Computed values

At the HSE06 + SOC level, Ge0.53125Si0.46875/Sn0.09375Si0.90625, pseudomorphic on Si0.5Ge0.5(001) shows a conduction band step from Ge0.53125Si0.46875 to Sn0.09375Si0.90625 of -0.278 eV, a valence band step from Sn0.09375Si0.90625 to Ge0.53125Si0.46875 of 0.152 eV, a calculated Eg(Si0.46875Ge0.53125) of 0.965 eV and a calculated Eg(Si0.90625Sn0.09375) of 0.839 eV.
At the HSE06 + SOC level, Ga0.4375In0.5625As/AlSb0.5625As0.4375, pseudomorphic on InP(110) shows a conduction band step from Ga0.4375In0.5625As to AlSb0.5625As0.4375 of 0.833 eV, a valence band step from AlSb0.5625As0.4375 to Ga0.4375In0.5625As of -0.042 eV, a calculated Eg(In0.5625Ga0.4375As) of 0.608 eV and a calculated Eg(AlAs0.4375Sb0.5625) of 1.399 eV.